Computed values

Formula & Symmetry & Theory & Result \\
\hline
Ru$_{2}$Rh$_{6}$Pt & #12 & DFT (r2SCAN) & average volume per atom 13.8 Å^3/atom \\
NpI$_{4}$ & #15 & r2SCAN+rVV10 & effective mass of holes in the b direction 1.6 m_0; hole effective mass at 2° from [101] 1.6 m_0; valence-band hole effective mass at an angle of 30° to c 20 m_0 \\
Mg$_{3}$Ni$_{2}$Sn$_{2}$ & #166 & DFT (r2SCAN) & free-carrier plasma frequency 5.26 eV; Fermi-surface rms average of v$_{F}$ 7.55 ×10⁵ m/s; ρ$_{0}$ × λ 13.9 ×10⁻¹⁶ Ω m²; minimum unscreened plasma frequency 4.67 eV; largest principal value of ω$_{p}$ 5.53 eV; ρλ along the most favorable axis 13.2 ×10⁻¹⁶ Ω m² \\
CuRh$_{3}$ & #139 & DFT (r2SCAN) & average volume per atom 13.2 Å^3/atom \\